First-principles data

Within DFT-PBEsol, FeAl in Pm-3m is found to have a volume of the conventional unit cell of 23.04 Å³ and a number of atoms in the cell of 2.
Within DFT-HSE06, Rb4HIBr2 in P2/m is found to have a unit-cell volume of 338.4 Å³, a number of atoms in the cell of 8 and a volume per atom of 42.30 Å³.
GaLaSn in No. 9 was studied in DFT-r2SCAN, where its unit cell volume equals 322.3 Å³ and its number of atoms in the cell equals 12.
Within DFT-HSE06, Ni2Si2Y in No. 129 is found to have a unit-cell volume (Z = 2) of 146.1 Å³.
Ge2Si3Sn in No. 156 was studied in DFT (LDA), where its unit-cell volume (12 atoms) equals 267.3 Å³.
Within DFT-r2SCAN, Cu2Pd3Zn in No. 123 is found to have a volume of the unit cell of 80.52 Å³ and a number of formula units Z of 1.
Within PBE+D3(BJ), CuCl2 (copper(II) chloride) in No. 164 is found to have a cell volume of 58.70 Å³, a number of formula units Z of 1 and a volume per atom of 19.57 Å³.
AuHRb2 in No. 166 was studied in PET-MAD-S 1.6 (machine-learned potential), where its volume of the unit cell (hexagonal axes, 12 atoms) equals 402.4 Å³.
Ni2SnTi in No. 225 was studied in DFT (LDA), where its unit cell volume (Z = 4) equals 212.9 Å³.
Ga3Al5As3Sb5 in R3m was studied in DFT-r2SCAN, where its unit cell volume (hexagonal axes) equals 1286 Å³ and its number of formula units Z equals 3.
Within PET-OMAD-S (machine-learned potential), HfLi2Ta in No. 25 is found to have a unit cell volume of 74.12 Å³ and a number of formula units Z of 1.
AlGa3Sb4 in No. 9 was studied in PBE+D3(BJ), where its unit cell volume (32 atoms) equals 939.5 Å³ and its volume per atom equals 29.36 Å³.
Within r2SCAN+rVV10, H8LiN3 in No. 20 is found to have a unit cell volume of 349.0 Å³ and a number of atoms in the cell of 48.
Within PET-OMat-S (machine-learned potential), Al2AsGa2P3 in No. 8 is found to have a conventional cell volume of 344.3 Å³, a number of formula units Z of 2 and a volume per atom of 21.52 Å³.
Se2TeZn3 in No. 25 was studied in DFT (LDA), where its unit cell volume equals 283.0 Å³, its number of formula units Z equals 2 and its volume per atom equals 23.58 Å³.
BaBiLi in No. 187 was studied in DFT (LDA), where its cell volume V equals 94.07 Å³ and its number of formula units Z equals 1.
DyNa4Pu3S8 in No. 166 was studied in DFT-r2SCAN, where its cell volume (hexagonal axes, 48 atoms) equals 1129 Å³.
zinc-blende SnC in F-43m was studied in DFT-PBEsol, where its cell volume V equals 127.6 Å³ and its number of atoms in the cell equals 8.
AuMgSb in No. 216 was studied in PET-OMAD-S (machine-learned potential), where its unit-cell volume (12 atoms) equals 268.7 Å³.
Within DFT-HSE06, NaMnPd2O6 in C2/m is found to have a cell volume (20 atoms) of 267.0 Å³.
TaNbO4 in I41/a was studied in DFT-r2SCAN, where its volume of the unit cell equals 1129 Å³ and its number of formula units Z equals 16.
InSiSr in No. 12 was studied in DFT-r2SCAN, where its cell volume V equals 316.2 Å³, its number of formula units Z equals 4 and its volume per atom equals 26.35 Å³.
Within DFT-r2SCAN, Y2Co2RhSi in C2/m is found to have a volume of the unit cell (12 atoms) of 189.6 Å³ and a volume per atom of 15.80 Å³.
Within DFT-r2SCAN, GeRu2 in No. 62 is found to have a volume of the conventional unit cell (Z = 4) of 165.0 Å³ and a volume per atom of 13.75 Å³.